Ca3CuAl4 (space group Pmmn, no. 59) / r2SCAN / Drude plasma frequency 3.04 eV / root-mean-square Fermi velocity 4.13 ×10⁵ m/s / ρ·λ 27.6 ×10⁻¹⁶ Ω m² / ħω_p,min 0.95 eV / maximum plasma frequency 4.02 eV / product of bulk resistivity and mean free path (ρ0λ) along the optimal axis 19.3 ×10⁻¹⁶ Ω m²
Ca2PN3 (space group Cmce) / GW (G0W0 from r2SCAN) / calculated VBM–CBM gap 4.59 eV
Cd(SO2)2(AsF6)2 (space group Fdd2) / HSE06 / calculated VBM–CBM gap 5.08 eV
AgAlSiS4 (space group I-4) / r2SCAN+D4 / hole eff. mass (directional harmonic avg.) 1.440 m0
Y4SbAsS2 (space group P2/m, no. 10) / r2SCAN / ρλ along the worst axis 23.2 ×10⁻¹⁶ Ω m²
TlCoOsO6 (space group P312, no. 149) / r2SCAN+U / minimum cobalt–oxygen bond distance d_min 1.89 angstrom / minimum osmium–oxygen bond distance d_min 1.90 angstrom / minimum thallium–oxygen bond distance d_min 2.33 angstrom
MnGa2TeO8 (space group Cmmm, no. 65), at 600 K / r2SCAN+U / frequency ω at which the normalized cumulative κL of 100 nm grains reaches 50% 139 cm-1 / frequency ω at which the normalized cumulative κL of 100 nm grains reaches 90% 361 cm-1
AgInAl2As2S2 (space group P-4m2, no. 115) / r2SCAN+rVV10 / incompressibility 70 GPa
Cs4KI5 (space group I4/mmm, no. 139) / r2SCAN+rVV10 / heat of formation -1.73 eV atom⁻¹
BaCaZr2O6 (space group Imm2), holes / r2SCAN + SOC / Seebeck coefficient S at T = 900 K and doping concentration 1e+18 cm⁻³ 854 uV/K / Seebeck coefficient S at T = 900 K and doping concentration 1e+19 cm⁻³ 656 uV/K / Seebeck coefficient S at T = 900 K and doping concentration 1e+20 cm⁻³ 458 uV/K / Seebeck coefficient S at T = 900 K and doping concentration 1e+21 cm⁻³ 262 uV/K
SrCN2 (01-12) (R-3m)/NaTlO2 (10-14) (R-3m) stack / r2SCAN+rVV10 / work per unit area to separate the interface into two free surfaces 0.62 J m-2 / minimum interfacial distance 2.45 angstrom / dipole potential step across the interface -0.09 eV
Rb2CaPbF6 (space group Fm-3m, no. 225) / r2SCAN / electron density-of-states effective mass 7.9 m0 / NC (300 K) 5.6e+20 per cm³ / energy difference between the first and second conduction bands 0.56 eV / effective mass of holes 1.7 m0 / hole DOS mass mdh 4.0 m0 / hole effective density of states (Nv) at 300 K 2e+20 per cm³